When the (10-11) surface of Nb6Ru7 (R-3m) (13.1 Å film) is calculated with DFT-PBEsol, the E$_{vac}$ − E$_{F}$ is 4.18 eV. We ran DFT (r2SCAN) on ZnSnP$_{4}$O$_{12}$ (C2/c) and found that its K$_{0}$ is 47 GPa. When ZrNiAl4 (Cmcm) is calculated with DFT (r2SCAN), the computed VBM–CBM gap is 0.00 eV. We ran r2SCAN with HSE06 band edges on $\mathrm{S_{i}}$ in PbFCl-type NdSF and found that its unpaired electron count at charge +2 is 0.00, its unpaired electron count at charge +1 is 1 and its unpaired electron count at charge 0 is 0.00.